DFT results

[r2SCAN + SOC] InSb2S4F in C2/m: ni at 900 K = 2e+16 per cm³
[r2SCAN + SOC] ordered Sb2Se0.75S2.25 in P-1 (remark: The undoped crystal's own electrons and holes change the coefficient by 10 μV/K or more up to 10¹⁸ per cm³ at 900 K, and the second set's often at heavier doping and lower temperature too. Those values hang on the gap, and on giving electrons and holes the same relaxation time. r2SCAN usually makes a gap too narrow. In the DFT code and without spin-orbit coupling, HSE06 gives these bands a gap of 1.68 eV): ni at 600 K = 6.7e+14 per cm³, ni at 900 K = 8.5e+16 per cm³
[HSE06 + SOC] RbSb2 in C2/m: ni at 600 K = 1.5e+16 per cm³, ni at 900 K = 5e+17 per cm³
[r2SCAN + SOC] WO3 in Im-3 (remark: The undoped crystal's own electrons and holes change the coefficient by 10 μV/K or more up to 10¹⁹ per cm³ at 900 K, and the second set's often at heavier doping and lower temperature too. Those values, of which some even have their sign reversed, hang on the gap, and on giving electrons and holes the same relaxation time. r2SCAN usually makes a gap too narrow. HSE06 gives these bands a gap of 1.89 eV): ni at 600 K = 8.2e+15 per cm³, ni at 900 K = 5.5e+17 per cm³
[r2SCAN + SOC] Sc2Ba3S6 in I4/mmm: ni at 900 K = 2.3e+16 per cm³
[r2SCAN + SOC] tolovkite (IrSbS): ni at 900 K = 2.9e+16 per cm³
[r2SCAN + SOC] Cu3Au-type Ir3Ta (remark: The undoped crystal's own electrons and holes change the coefficient by 10 μV/K or more up to 10²¹ per cm³ at 300 K, up to 10²¹ at 600 K and up to 10²¹ at 900 K, and the second set's often at heavier doping and lower temperature too. Those values, of which some even have their sign reversed, hang on the overlap, and on giving electrons and holes the same relaxation time): ni at room temperature = 5e+21 per cm³, ni at 600 K = 5.1e+21 per cm³, ni at 900 K = 5.2e+21 per cm³